Compound	Symmetry	Method	Vibrational frequency with the highest IR intensity [cm⁻¹]	Absolute infrared intensity of the most intense band [km/mol]	sum of infrared (IR) band intensities [km/mol]	Maximum polar-mode LO frequency ωLO [cm⁻¹]
α-calcium pentafluoroaluminate	-	r²SCAN	678	566	2290	800
tetragonal YNbO4	I41/a	r²SCAN	642	2949	6484	831